Calculated properties

We ran MACE-MPA-0 (machine-learned potential) on Nb₂CoNi₅ in C222, no. 21 and found that its volume of the conventional unit cell is 200.0 Å³ and its number of formula units Z is 2.
When BaSnZr₂O₆ in Pmm2, no. 25 is calculated with DFT (r2SCAN), the conventional cell volume is 147.6 Å³ and the number of atoms in the cell is 10.
We ran DFT-LDA on Zn2GeO3 in P3m1 and found that its cell volume V (6 atoms) is 75.54 Å³ and its volume per atom is 12.59 Å³.
When In₄AlN₂P₃ in R3m, no. 160 is calculated with DFT-LDA, the cell volume V (hexagonal axes, Z = 3) is 591.2 Å³.
When NaMnTiBr6 in P312 is calculated with r²SCAN+U+rVV10, the volume of the unit cell (Z = 1) is 250.5 Å³.
When HfZrSeO₅ in Pm, no. 6 is calculated with rev-vdW-DF2, the conventional cell volume is 107.4 Å³ and the number of formula units Z is 1.
When Sr₂Pt₃Al₈ in P4₂/nmc, no. 137 is calculated with DFT (r2SCAN), the conventional cell volume (52 atoms) is 972.4 Å³.
We ran DFT (r2SCAN) on Y₃CoTe in P2₁/m, no. 11 and found that its unit cell volume (Z = 2) is 260.2 Å³.
When Sc₂CoAl₄Ge₂ in I4/mmm, no. 139 is calculated with DFT (r2SCAN), the unit cell volume (18 atoms) is 302.4 Å³.
When TiNi3 in I4/mmm is calculated with DFT (r2SCAN), the cell volume V (8 atoms) is 91.80 Å³.
We ran DFT-LDA on ordered Sn₀.₇₅Ge₀.₂₅O in Cm, no. 8 and found that its volume of the conventional unit cell is 250.9 Å³ and its number of atoms in the cell is 16.
When spinel magnesium indium selenide is calculated with PET-OMat-S (machine-learned potential), the volume of the unit cell (56 atoms) is 1505 Å³.
When AgSnO(AsO₄) in C2/c, no. 15 is calculated with DFT (r2SCAN), the unit cell volume is 420.2 Å³ and the number of atoms in the cell is 32.
When SnHg3S4 in P-43m is calculated with DFT (PBEsol), the conventional cell volume is 217.7 Å³ and the number of atoms in the cell is 8.
When Cu₂ZnSiO₄ in P3̄m1, no. 164 is calculated with rigid-ion Morse (force field), the conventional cell volume (Z = 1) is 86.62 Å³.
When IGZO in R3m, no. 160 is calculated with DFT-LDA, the unit cell volume (hexagonal axes) is 241.1 Å³ and the number of atoms in the cell is 21.
We ran DFT-LDA on ordered Sn₀.₂₅Si₀.₇₅C in P4̄3m, no. 215 and found that its unit-cell volume is 91.21 Å³, its number of atoms in the cell is 8 and its volume per atom is 11.40 Å³.
When KBe4As3 in P4/mmm is calculated with DFT (r2SCAN), the unit cell volume is 139.5 Å³ and the number of formula units Z is 1.
When A15 Ti₃Pt is calculated with vdW-DF-cx, the cell volume (Z = 2) is 124.7 Å³ and the volume per atom is 15.59 Å³.
We ran DFT (PBE) on GaIn3As2Sb2 in P3m1 and found that its volume of the conventional unit cell (8 atoms) is 251.2 Å³.
When Ag3Sn in Fm-3m is calculated with SevenNet-l3i5 (machine-learned potential), the unit cell volume is 314.9 Å³ and the number of formula units Z is 4.
When Sc₆AsSe₅ in C2/m, no. 12 is calculated with DFT (r2SCAN), the unit cell volume is 491.5 Å³, the number of formula units Z is 2 and the volume per atom is 20.48 Å³.
When Sc₃In₃Y₂N₈ in Pm, no. 6 is calculated with DFT (PBEsol), the unit cell volume is 200.4 Å³ and the number of formula units Z is 1.
When Rb₂MnPdCl₆ in P4/mmm, no. 123 is calculated with r²SCAN+U, the volume of the unit cell (10 atoms) is 251.4 Å³.
When hexagonal close-packed zirconium is calculated with DFT (PBE), the volume of the unit cell is 46.53 Å³ and the number of atoms in the cell is 2.
We ran r²SCAN+U on CuUCl₅ in C2/c, no. 15 and found that its unit cell volume is 846.2 Å³, its number of atoms in the cell is 28 and its volume per atom is 30.22 Å³.
When MnMoN₂ in P6̄m2, no. 187 is calculated with SevenNet-l3i5 (machine-learned potential), the volume of the unit cell (Z = 2) is 75.85 Å³.
We ran DFT (PBEsol) on CoPdNi in P3m1 and found that its unit cell volume is 35.99 Å³ and its number of atoms in the cell is 3.
We ran SevenNet-l3i5 (machine-learned potential) on ordered SrHf₀.₅Zr₀.₅O₃ in C2/m, no. 12 and found that its unit cell volume is 283.0 Å³, its number of atoms in the cell is 20 and its volume per atom is 14.15 Å³.
We ran DFT (r2SCAN) on Ca4La3Au3 in P63mc and found that its unit cell volume is 630.0 Å³ and its number of formula units Z is 2.
When cubic scandium fluoride is calculated with DFT (PBE), the conventional cell volume is 67.07 Å³ and the number of formula units Z is 1.
We ran DFT (r2SCAN) on fergusonite yttrium niobate in C2/c, no. 15 and found that its unit-cell volume (Z = 4) is 295.4 Å³.